DFT results

Ta4CoAl3 [Cm] | DFT-r2SCAN | average distance from the Ta site to its first coordination shell: 2.918 Å